Calculated properties

Stillinger-Weber (force field) predicts that Zn<sub>5</sub>Se<sub>4</sub>Te (space group R3m) has a unit cell volume (hexagonal axes) of 720.6 Å³ and a number of formula units Z of 3.

MACE-MPA-0 (machine-learned potential) gives Ag6GeSO8 (space group I41/amd) a unit cell volume (64 atoms) of 941.5 Å³.